Computed values

| Formula | Symmetry | Case | Theory | Result |
|---|---|---|---|---|
| YPtSn$_{4}$ | Cmcm, no. 63 | - | r²SCAN | nearest-neighbour bond length d(Pt–Sn) 2.66 Å; shortest Sn–Sn distance 3.04 Å; nearest-neighbour bond length d(Y–Sn) 3.23 Å |
| ordered ScNi$_{4}$Al$_{0.5}$In$_{0.5}$ | Immm, no. 71 | - | PBEsol | bulk elastic modulus 155 GPa |
| TaMoN | P4/nmm | - | PBEsol | phonon-limited in-plane resistivity ρ$_{ab}$ at 300 K 8.246 μΩ·cm; e-ph resistivity at 300 K (I ∥ c) 49.04 μΩ·cm; λ$_{ep}$ 0.395; electronic mean free path ℓ at 300 K 16.09 nm |
| YF3 | P-3c1 | (0001) surface, ending in 3 F over F, from the bulk band edges | r²SCAN | E$_{vac}$ − E$_{VBM}$ 9.46 eV |